Simulation summary

## KNaTeS2 [Cmc21]
r2SCAN results
volume of the conventional unit cell (Z = 4): 544.4 Å³

## Pb5SSe4 [Immm, No. 71]
GFN1-xTB (tight binding) results
unit cell volume (20 atoms): 508.0 Å³

## Mo4CoGaSe7S [R3m, No. 160]
PET-OMat-S (machine-learned potential) results
unit cell volume (hexagonal axes): 844.7 Å³
number of formula units Z: 3

## In2SSeTe [P2_1/m, No. 11]
r²SCAN+D3(BJ) results
unit cell volume: 269.5 Å³
number of formula units Z: 2
volume per atom: 26.95 Å³